Computed values

Experiment gives InSe (R3m) a band gap of 1.32 eV (rhombohedral, indirect). gamma-indium(II) selenide (space group R3m, rhombohedral) was studied in HSE06, where its calculated E_gap equals 1.15 eV.
Within r²SCAN+U, AlVAsO₆ (space group P4₂nm, tetragonal) is found to have a calculated E_gap of 1.72 eV.
K₄Ru₂OBr₁₀ (space group I4/mmm, tetragonal) was studied in HSE06, where its calculated E_gap equals 1.44 eV.
magnesium cadmium chloride (MgCd₅Cl₁₂) (space group C2/m, monoclinic) was studied in r²SCAN+rVV10, where its calculated E_gap equals 4.34 eV.
Ba₄Ag intermetallic (space group Pm-3m, cubic) was studied in HSE06, where its calculated E_gap equals 0.00 eV.
Within HSEsol, the (100) surface plane of hafnium nickel boride (HfNi₂B₂) (space group I4/mmm, tetragonal) (6.8 Å film) is found to have a calculated E_gap of 0.00 eV.
niobium molybdenum silicide (NbMoSi) (space group P-62m, hexagonal) was studied in r2SCAN, where its calculated E_gap equals 0.00 eV.
Ni2S (space group Cmcm) (on the lattice of Ni2Se) was studied in rVV10, where its calculated E_gap equals 0.00 eV.